DFT results

Formula & Space group & System & Functional & Remark & Substitution energy [eV] \\
\hline
ScSe2 & - & point defect Zr_Sc in a sheet, 1 in 12 & SevenNet-l3i5 (machine-learned potential) & - & 0.31 \\
cubic Ni4CuIn & No. 216 & point defect Zn_Ni, 1 in 16 & LDA & not the ground state; doubtful: it includes the strain energy of another functional's geometry & -0.16 \\
Zn2SiO4 phase II & - & silicon-site vanadium, 1 in 4 & HSE06 & - & 1.40 \\
hexagonal ScGaAl & No. 187 & point defect W_Sc, 1 in 12 & PBEsol & doubtful & 2.94 \\
BeCdGe2P4 & I-4 & Hg substituting for Cd, 1 in 5 & r²SCAN+D3(BJ)-ATM+SOC & - & 0.41 \\
L12 TaCo3 & Pm-3m & Na substitutional on Co, 1 of 24 replaced & PBEsol & - & 4.18 \\
tetragonal MoCuAl4 & No. 139 & point defect Cd_Al, 1 in 16 & PBEsol & - & 0.81 \\
Sc7CBr12 & R3 & S substituting for Br (site 3 of 4), 1 in 24 & r2SCAN & - & 0.20 \\